DFT results

1. In6PAs2Sb3 (Cm), neutral As vacancy (site 2 of 2), 24-atom cell: DFT-r2SCAN mean outward displacement of first-shell atoms from the defect site -0.156 Å, max. displacement of host atoms 0.927 Å